DFT results

[r²SCAN+D3] K(HNO3)2(NO3) (space group P1): magnetic moment per formula unit = 0.00 μB
[r2SCAN] monoclinic Sr2MgUO6 (space group C2/m, no. 12): magnetic moment per formula unit = 0.00 μB
[r2SCAN] NpGaGe2 (space group P4/mmm): magnetic moment per formula unit = 0.00 μB
[PBE] tetragonal Co2NiPt (space group I4/mmm, no. 139) (remark: another spin order may be lower): magnetic moment per formula unit = 4.55 μB
[BLYP] MgCu2-type ZrZn2: magnetic moment per formula unit = 0.77 μB
[r2SCAN] tetragonal Ba3HfSn2O9 (space group P4/mmm, no. 123): magnetic moment per formula unit = 0.00 μB
[r²SCAN+rVV10] orthorhombic Cu3BeI5 (space group C222, no. 21): magnetic moment per formula unit = 0.00 μB
[r2SCAN] monoclinic MgCrS2 (space group C2/c, no. 15): magnetic moment per formula unit = 0.00 μB